DFT results

| Compound | Space group | Case | Theory | Average surface energy [J/m^2] | Average isotropic surface stress (positive = tensile) [N/m] |
|---|---|---|---|---|---|
| (10-11) CrV3Nb2 surface | R-3m | V2Cr termination above Nb and, on the other side, Nb termination above V | DFT (r2SCAN) | 3.03 | 2.7 |
| (010) Cu3LaBa2O7 surface | Pmmm | Ba2LaO3 termination above Cu3O4 and, on the other side, Cu3O4 termination above Ba2LaO3 | DFT (r2SCAN) | 1.03 | 2.0 |